Calculated properties

Calculations on a vacancy on the Ba sublattice (V_Ba) in SrBa3O4 [Cmmm, orthorhombic] (site 2a at 0 0 0, in the growth that favours it most) with r²SCAN with HSE06 band edges (remark: further charges may be stable) yield a formation energy (E_F = E_g/2) of -0.30 eV. Calculations on InCaF3 [R3m, rhombohedral] with r²SCAN yield a maximum squared thickness-shear coupling factor of 31.8 %, a largest effective transverse piezoelectric coefficient of a clamped film of 1.10 C m⁻² and a (e_31,f²/ε)_max of 9.8 GPa. With r²SCAN, we obtain for a neutral Cu vacancy in CuZn2InSe4 [I-42m] (Cu-rich) a formation energy E_f of 0.54 eV. Calculations on Bi2Sr4O9 [P2_1/c, monoclinic] with r²SCAN yield an elastic stiffness constant C46 of -3.0 GPa. Calculations on Pt2K [P6/mmm, hexagonal] with r²SCAN+rVV10 yield a calculated band gap of 0.00 eV. Calculations on electrons in the conduction band of TaLaBa2O6 [P2_1/c, monoclinic] with HSE06 with spin–orbit coupling yield a highest power factor normalised by the relaxation time at 300 K with a Seebeck coefficient of magnitude no less than 100 microvolts per K of 13 ×10¹⁰ W/(m K² s). Calculations on In2ZnCu2S5 [Cm, monoclinic] with HSE06 with spin–orbit coupling yield an intrinsic S at T = 600 K (DOS scattering model) of -959 μV K⁻¹ and an intrinsic S at T = 900 K (DOS scattering model) of -643 μV K⁻¹. Calculations on Ba6TeSe3S2 [C2/m] with r²SCAN+rVV10 yield an rms displacement u_rms of Se along [100] at T = 298 K of 0.108 Å, a root-mean-square displacement of selenium atoms along b at 298 K of 0.107 Å, a r.m.s. amplitude of thermal vibration of Se along the c-axis at T = 298 K of 0.107 Å, an rms displacement u_rms of S along [100] at T = 298 K of 0.110 Å, a root-mean-square displacement of sulfur atoms along b at 298 K of 0.111 Å and a r.m.s. amplitude of thermal vibration of S along the c-axis at T = 298 K of 0.112 Å. With SCAN, we obtain for Ru2CeSi2 [I4/mmm, tetragonal] a heat of formation of -0.96 eV/atom. Calculations on n-decane (C10H22) (at 1.5 GPa) with HSE06+BSE yield a binding energy of the first direct exciton of 1.553 eV, an excitation energy of the lowest-lying bright excitonic state of 7.125 eV and a refractive index n at 589 nm with electron-hole interaction of 1.748. Calculations on PdMg2 [I4/mmm, tetragonal] with BEEF-vdW yield a lowest ω_opt(Γ) (< 0 if imaginary) of 158.6 1/cm. Calculations on PtAgNaF6 [P312, trigonal] with PET-MAD-S 1.6+D3(BJ) (machine-learned potential) yield a V/N of 14.7 Å^3/atom.